Task: estimate the r²SCAN result for Mo2CoIr [Pmm2].
Answer: average QTAIM charge of Mo 0.63 e, average QTAIM charge of Co -0.21 e and average QTAIM charge of Ir -1.05 e

Task: estimate the HSE result for Rb₂Na₂CmO₄ [C2/m].
Answer: calculated min. direct gap 1.66 eV and bandgap calculated with spin–orbit coupling (SOC) 1.67 eV

Q: What does r²SCAN give for Ba₂SiZn [Amm2]?
A: The fraction of incident sunlight absorbed by an opaque specimen is 56 %, the visible light transmittance of a 10 nm film is 35 %, the spectral width of the hyperbolic regime is 0.00 eV and the average interband ε₂ between 800 and 2500 nm is 23.

Task: estimate the r²SCAN+rVV10 result for C₅H₂S₄ [P2₁2₁2₁].
Answer: heat of formation 0.19 eV atom⁻¹

Q: What does r²SCAN+D4 give for La3C2 [R-3m]?
A: The magnetic moment is 0.00 Bohr magnetons per atom.

Task: estimate the r²SCAN+U result for orthorhombic CrO₃Tm.
Answer: average spin moment per Cr atom including induced moments 3 μB

Q: What does r²SCAN give for FeMoP [Pnma]?
A: The magnetic moment is 0.00 Bohr magnetons per atom.

Q: What does HSE06 with spin–orbit coupling give for In0.125Al0.875N/Al0.3125Ga0.6875N on GaN(0001) (remark: this method failed a lab check: barrier for holes)?
A: The hole barrier from the first layer into the second layer is -0.228 eV.

Q: What does r²SCAN give for LiBa2B5O10 [P21/m]?
A: The volume is 11.7 Å³ per atom.

Q: What does optPBE-vdW give for C₄H₆O₂ [Fdd2] (at p = 4 GPa)?
A: The average electron effective mass is 1.63 m_e.

Q: What does r²SCAN+rVV10 shifted to the HSE06 gap give for C₄H₁₁AuBIN₂ [P1̄]?
A: The calculated absorption onset relative to the band gap is 0.05 eV, the energy at which direct absorption first reaches 10 per micrometre is 2.64 eV, the direct absorption coefficient at 589 nm is 0.00 per μm and the photovoltaic efficiency limit of a 0.5 μm film from direct optical transitions is 10.3 %.

Q: What does r²SCAN give for Nb₂O₅Sr₂ [P4/mmm]?
A: The crystal density is 5.69 g cm⁻³, the formation energy ΔEcp relative to the most competing phases is 58 meV per atom, the cohesion energy is 6.26 eV atom⁻¹ and the DOS(EF) is 0.27 per eV per atom.

Task: estimate the r²SCAN+U result for F₈Li₂Rb₃V [P3̄m1].
Answer: magnetic moment 0.14 Bohr magnetons per atom

Task: estimate the r²SCAN+rVV10 result for the OSrTeZn (101̄0) surface [P6₃mc] (atoms: as cut).
Answer: surface ionisation energy I at the semilocal level 4.58 eV and surface χ (semilocal DFT) 2.01 eV

Task: estimate the r²SCAN result for AuHfPt₂ [I4/mmm] (under biaxial strain of +1% in the (001) plane).
Answer: volume 16.8 Å³ per atom

Task: estimate the r²SCAN result for the Br₃GeIn (101̄0) surface [R3̄] (slab thickness = 8.4 Å).
Answer: surface electron affinity (EA) 3.27 eV

Task: estimate the r²SCAN+rVV10 with HSE06 band edges result for a vacant Se site in AlBa₂Se₅Y [P1̄] (2i position, fractional coordinates 0.01, 0.76, 0.51) (remark: further charges may be stable).
Answer: ZPL (h⁺ capture at q = +1) 1.28 eV, E_rel (h⁺ capture at q = +1) 1.23 eV, ⟨ħω⟩ (h⁺ capture, initial q = +1) 20 meV, Huang–Rhys factor S (lower bound, hole capture, q = +1) 61.4 and classical NMP hole-capture barrier (initial charge state +1) 0.00 eV

Q: What does r²SCAN give for K₂O₇Tl₄ [P3̄1m]?
A: The nearest-neighbour Tl–O distance is 2.09 Å and the nearest-neighbour K–O distance is 3.01 Å.

Q: What does HSE give for a Cd atom occupying a Hg lattice site (site 3 of 5) in Hg₅Te₆Zn [P3m1] (1-in-15 replacement)?
A: The calculated largest gap near EF is 0.217 eV and the calculated highest occupied to lowest unoccupied eigenvalue gap is 0.217 eV.

Task: estimate the r²SCAN result for quartz-type AsBO₄ [P3₁21] (remark: signs depend on the cell's orientation).
Answer: second harmonic generation (SHG) coefficient d11 1.92 pm/V

Q: What does r²SCAN give for Cu₃O₈P₂ [R3]?
A: The average electron effective mass is 28.00 m_e.

Experiment gives unstrained Fe0.5Ni0.5 (alloy, Fm-3m) an ordered moment of 2.54 μB (single crystal, for Fe, 300 K, disordered, neutron scattering).
Task: estimate the r²SCAN result for L10 FeNi [P4/mmm] (+2.4% strain along the [001] axis, no transverse cell relaxation).
Answer: electronic DOS in a window of about ±0.2 eV centered on the Fermi energy 0.583 states/eV per atom, mean Fermi velocity ⟨vF⟩ 5.228 10⁵ m/s, spin polarization around the Fermi energy -51.48 % and largest local spin magnetic moment μ_spin 2.873 μB

Q: What does r²SCAN give for Ca₂Ga₄Y [Immm]?
A: The Ca 3d projected DOS at the Fermi level (states/eV per Ca atom) is 0.33, the Y 4d projected DOS at the Fermi level (states/eV per Y atom) is 0.67, the Ga 4s projected DOS at the Fermi level (states/eV per Ga atom) is 0.011 and the Ga 4p projected DOS at the Fermi level (states/eV per Ga atom) is 0.34.

Q: What does r²SCAN with spin–orbit coupling give for electrons in InAsS3 [Cmc21] (remark: The undoped crystal's own electrons and holes change the coefficient by 10 μV/K or more up to 10¹⁸ per cm³ at 900 K, and the second set's often at heavier doping and lower temperature too. Those values hang on the gap, and on giving electrons and holes the same relaxation time. r2SCAN usually makes a gap too narrow. HSE06 gives these bands a gap of 1.48 eV)?
A: The max. power factor/τ (Seebeck magnitude ≥ 100 μV/K, T = 600 K) is 20 ×10¹⁰ W/(m K² s).

Task: estimate the r²SCAN+U result for Ba₂CoF₆ [P1̄] (300 K).
Answer: median MFP of heat-carrying phonons 7.2 nm, v_median of heat-carrying phonons 2.1 km/s and median phonon lifetime (heat-carrying modes) 3.6 ps

Q: What does r²SCAN+rVV10 give for non-crystalline SiN₀.₁₁₁ (density 2.432 g/cm³) (remark: a learned potential made the glass)?
A: The harmonic cV at 100 K is 0.284 J/(g K), the harmonic cV at 150 K is 0.451 J/(g K), the harmonic cV at 200 K is 0.576 J/(g K), the harmonic cV at 250 K is 0.664 J/(g K), the harmonic cV at 300 K is 0.725 J/(g K) and the harmonic cV at 400 K is 0.802 J/(g K).

Q: What does r²SCAN+rVV10 give for Mo₃SbTcW₅ [Cmcm]?
A: The magnetic moment is 0.00 Bohr magnetons per atom.

Q: What does r²SCAN+U give for Cl₄NpO₂Rb₂ [C2/m]?
A: The size of the O NMR quadrupolar coupling CQ is 1.34 MHz, the highest O NQR frequency is 0.401 MHz, the electric field gradient Vzz at Cl is -6.40 ×10²¹ V/m², the ηQ(Cl) is 0.83, the size of the Cl NMR quadrupolar coupling CQ is 12.6 MHz and the highest Cl NQR frequency is 7.01 MHz.

Task: estimate the GGA-PBEsol result for BiI₆InRb₂ [R3] (at p = 1 GPa).
Answer: calculated smallest valence-to-conduction band gap at the same k-point 0.602 eV

Task: estimate the r²SCAN result for Mo₃RhV₄ [Pmmm].
Answer: elastic stiffness constant C44 143 GPa, elastic stiffness constant C55 62.6 GPa and elastic stiffness constant C66 77.3 GPa

Task: estimate the r²SCAN+U result for CuNiO₂ [P6₃/mmc].
Answer: nearest-neighbour Cu–O distance 1.82 Å and nearest-neighbour Ni–O distance 1.97 Å

Task: estimate the r²SCAN result for GaGeNi₆ [P4/mmm].
Answer: interband contribution to ε2 at 3 eV 8.7 and interband contribution to ε2 at 5 eV 7.8